1. GaCuAgF6 (space group C2/c, monoclinic): r2SCAN+U largest spin moment within a sphere 0.81 μB
2. Ni2MnTi3P6O24 (space group R3, rhombohedral): r2SCAN+U largest spin moment within a sphere 4.12 μB
3. Zn2FeHf6 (space group P-62m, hexagonal): r2SCAN largest spin moment within a sphere 1.42 μB
4. MnTlAs3S6 (space group P31c, trigonal): r2SCAN largest spin moment within a sphere 4.34 μB, best other order less best altermagnet -0.2 meV per magnetic atom
5. ZnNi9O10 (space group P-1): r2SCAN+U largest spin moment within a sphere 1.67 μB
6. GaCrTi2 (space group P4/mmm, tetragonal): r2SCAN largest spin moment within a sphere 1.10 μB
7. CoK2Cl4 (space group P2_1/c, monoclinic): r2SCAN+U+rVV10 largest spin moment within a sphere 2.58 μB, mean spin splitting in the top 1 eV of filled states 0.009 eV, mean spin splitting in the bottom 1 eV of empty states 0.004 eV, best other order less best altermagnet 0.0 meV per magnetic atom
8. RhVP (space group P-62m, hexagonal): r2SCAN largest spin moment within a sphere 1.63 μB